HSE06 with charged-cell correction predicts that WSe2 with 10^20.6 tantalum dopant atoms per cubic centimetre, synthesized at 950 °C with the anion share set to 0.6 has an acceptor energy level of 0.151 eV.
Our DFT code (r²SCAN) gives Ga2O3, doped with 10^18 cm⁻³ Mg, grown at 950 °C with anion share 0.5 and 10^0 bar of hydrogen, annealed at 950 °C (remark: hydrogen from H2 or its compound with the anion, whichever gives it the lower chemical potential) an acceptor energy level of 0.385 eV.
VASP (PBEsol) gives SiC (polytype 4H, dopant Be, dopant concentration 10^16.1/cm³, growth temp. 2000 °C, anion share 1) an acceptor energy level of 0.293 eV.
HSE (25% exact exchange in Si, 33% in Ge) predicts that Si with 35% Ge, doped with 10^19.4 cm⁻³ Ga, grown at 400 °C has an acceptor energy level of 0.0368 eV.
HSE (33% exact exchange) with PBEsol spin-orbit shift gives CdTe with 10^18.5 copper dopant atoms per cubic centimetre, synthesized at 700 °C with the anion share set to 0.9 an acceptor energy level of 0.100 eV.
Our DFT code (r²SCAN) gives CuInSe2 with Li impurities at 10^18 cm⁻³, obtained under growth conditions of T = 650 °C, anion share 1 and Cu share 0.75 an acceptor energy level of 0.0386 eV.
HSE (33% exact exchange) with PBEsol spin-orbit shift gives GaAs with 10^18.93 zinc dopant atoms per cubic centimetre, synthesized at 750 °C with the anion share set to 0.5 an acceptor energy level of 0.0236 eV.
HSE (33% exact exchange) with Kumagai-Oba correction gives GaSb with 10^19.65 germanium dopant atoms per cubic centimetre, synthesized at 650 °C with the anion share set to 0 an acceptor energy level of 0.0108 eV.
HSE (33% exact exchange) gives (Mg, Ge)-codoped GaN (10^17.2 and 10^16.75 cm⁻³, respectively) grown at 600 °C with anion share 1 under a hydrogen partial pressure of 10^0 bar and post-annealed at 600 °C (remark: hydrogen from H2 or its compound with the anion, whichever gives it the lower chemical potential) an acceptor energy level of 0.461 eV.